Calculated properties

## CuInF6 (space group R-3, No. 148)
DFT-r2SCAN results
Cu–F nearest-neighbor distance: 1.88 Å
In–F nearest-neighbor distance: 2.08 Å

## La2AgAl3 (space group Cm, No. 8)
DFT-r2SCAN results
dNN(Al–Al): 2.67 Å
Ag–Al nearest-neighbor distance: 2.73 Å
La–Al nearest-neighbor distance: 3.20 Å
La–Ag nearest-neighbor distance: 3.21 Å

## Mn4NiPd5 (space group C2/m)
DFT-r2SCAN results
Mn–Pd nearest-neighbor distance: 2.63 Å
Mn–Ni nearest-neighbor distance: 2.64 Å
Ni–Pd nearest-neighbor distance: 2.69 Å

## Cu3Mo2O8(OH)2 (space group P-1, No. 2)
DFT-r2SCAN results
O–H nearest-neighbor distance: 0.97 Å
Mo–O nearest-neighbor distance: 1.75 Å
Cu–O nearest-neighbor distance: 1.92 Å

## LiTlPtO4 (space group Imma, No. 74)
DFT-r2SCAN results
Li–O nearest-neighbor distance: 1.90 Å
Pt–O nearest-neighbor distance: 2.01 Å
Tl–O nearest-neighbor distance: 2.27 Å

## C14H12F2MnO6 (space group P21/c, No. 14)
r2SCAN+rVV10 results
H–O nearest-neighbor distance: 0.98 Å
H–C nearest-neighbor distance: 1.08 Å
C–O nearest-neighbor distance: 1.26 Å
C–F nearest-neighbor distance: 1.35 Å
dNN(C–C): 1.38 Å
Mn–O nearest-neighbor distance: 2.13 Å

## ScHfRuRh (space group F-43m, No. 216)
DFT-r2SCAN results
Hf–Ru nearest-neighbor distance: 2.79 Å
Sc–Rh nearest-neighbor distance: 2.79 Å
Sc–Ru nearest-neighbor distance: 2.79 Å

## CsCaCuBr4 (space group P21/m, No. 11)
r2SCAN+rVV10 results
Cu–Br nearest-neighbor distance: 2.40 Å
Ca–Br nearest-neighbor distance: 2.83 Å
Cs–Br nearest-neighbor distance: 3.39 Å

## TiRhPdPt (space group Pmmm)
DFT-r2SCAN results
Pd–Pt nearest-neighbor distance: 2.72 Å
Ti–Rh nearest-neighbor distance: 2.72 Å

## HfZr2Fe3 (space group P4/mmm, No. 123)
DFT-r2SCAN results
Hf–Fe nearest-neighbor distance: 2.73 Å
Zr–Fe nearest-neighbor distance: 2.75 Å

## CuVO3F (space group P-1)
DFT-r2SCAN results
V–O nearest-neighbor distance: 1.63 Å
Cu–O nearest-neighbor distance: 1.88 Å
Cu–F nearest-neighbor distance: 1.93 Å

## Ni2SeS (space group I-42d, No. 122)
DFT-r2SCAN results
Ni–S nearest-neighbor distance: 2.15 Å
Ni–Se nearest-neighbor distance: 2.31 Å